Calculated properties

| Formula | Symmetry | Functional | Remark | Net moment [μB/formula unit] |
|---|---|---|---|---|
| LiZnAsS4 | I-4, no. 82 | r2SCANh | - | 0.00 |
| In2AsP | I-42d, no. 122 | r2SCAN+rVV10 | - | 0.00 |
| Cu6IrO8Cl | Fm-3m, no. 225 | DFT-r2SCAN | - | 0.00 |
| CoNi7 | I4/mmm, no. 139 | DFT (LDA) | another spin order may be lower | 5.95 |
| GdIn | R-3m, no. 166 | PBEsol+SOC | another spin order may be lower | 7.11 |
| YBiNb2O8 | P2, no. 3 | r2SCAN+rVV10 | - | 0.00 |
| Co2PdPtCu4 | P4mm, no. 99 | WC | another spin order may be lower | 4.03 |
| Ti2IrPdAl2 | P-6m2, no. 187 | DFT-r2SCAN | - | 0.00 |
| MnV3O6 | R3 | r2SCAN+rVV10 | - | 0.00 |
| Zr3GaN | Cmcm, no. 63 | DFT-r2SCAN | - | 0.00 |
| CrWCl4F2 | P4/m, no. 83 | r2SCAN+U | - | 0.00 |
| Nb8Mn | I4/mmm | DFT-r2SCAN | - | 1.55 |